| crystal | space group | case | functional | remark | (PF/τ)_max (300 K) [×10¹⁰ W/(m K² s)] | (PF/τ)_max (600 K) [×10¹⁰ W/(m K² s)] | (PF/τ)_max (900 K) [×10¹⁰ W/(m K² s)] |
|---|---|---|---|---|---|---|---|
| B20 rhodium germanide | P213 | valence-band holes | r2SCAN with spin–orbit coupling | The undoped crystal's own electrons and holes change the coefficient by 10 μV/K or more up to 10²¹ per cm³ at 300 K, up to 10²¹ at 600 K and up to 10²¹ at 900 K, and the second set's often at heavier doping and lower temperature too. Those values hang on the overlap, and on giving electrons and holes the same relaxation time. HSE06 gives these bands no gap | 11 | 20 | 16 |